Calculations on LiAg₄Cd₇In₄Se₁₅I [P1, triclinic] with HSEsol yield a cell volume of 886.4 Å³ and a number of formula units Z of 1.

With CHGNet 0.3.0 (machine-learned potential), we obtain for Ba₂UCoO₆ [Fm3̄m, cubic] a volume of the unit cell of 603.4 Å³ and a number of atoms in the cell of 40.

Calculations on BaCaCl4 [Pmc21] with r²SCAN+rVV10 yield a unit cell volume (12 atoms) of 312.0 Å³ and a volume per atom of 26.00 Å³.

Calculations on Ni₃Fe₂Cu₃ [Cmmm, orthorhombic] with PET-OMat-S (machine-learned potential) yield a unit cell volume (16 atoms) of 183.2 Å³ and a volume per atom of 11.45 Å³.

With PET-OMAD-S (machine-learned potential), we obtain for InGa3PSb3 [P3m1] a cell volume V (8 atoms) of 222.0 Å³ and a volume per atom of 27.75 Å³.

Calculations on NdPd₂As₂ [I4/mmm, tetragonal] with SevenNet-l3i5 (machine-learned potential) yield a cell volume V of 195.2 Å³ and a number of atoms in the cell of 10.

Calculations on C₃₄H₃₂N₄O₈Zn₂ [P1̄, triclinic] with r²SCAN+rVV10 yield a unit cell volume of 735.2 Å³ and a number of atoms in the cell of 80.

With PET-OMat-S (machine-learned potential), we obtain for RbNiBr3 [P63/mmc] (remark: not the ground state) a volume of the conventional unit cell of 301.6 Å³, a number of formula units Z of 2 and a volume per atom of 30.16 Å³.

With r²SCAN, we obtain for Ca3MnO4 [R-3m] a unit-cell volume (hexagonal axes) of 310.8 Å³ and a number of atoms in the cell of 24.

With HSE12, we obtain for Mg6TeSe5 [C2/m] a cell volume of 511.3 Å³, a number of atoms in the cell of 24 and a volume per atom of 21.30 Å³.

Calculations on orthorhombic LaTaO₄ with HSE06 yield a volume of the unit cell of 328.5 Å³ and a number of formula units Z of 4.

With r²SCAN+rVV10, we obtain for HfNb₂Se₆ [C2/m, monoclinic] a unit-cell volume of 416.3 Å³ and a number of atoms in the cell of 18.

Calculations on Zr3RuW2Si3 [Amm2] with MACE-MPA-0 (machine-learned potential) yield a volume of the unit cell (Z = 2) of 296.2 Å³.

Calculations on Pb₄SnS₃Se₂ [Imm2, orthorhombic] with r²SCAN yield a conventional cell volume of 547.8 Å³ and a number of formula units Z of 2.

With r²SCAN+D3(BJ), we obtain for wurtzite InN [P63mc] a unit cell volume (4 atoms) of 61.79 Å³.

With BEEF-vdW, we obtain for Sn3STe2 [Cm] a cell volume V of 387.9 Å³ and a number of atoms in the cell of 12.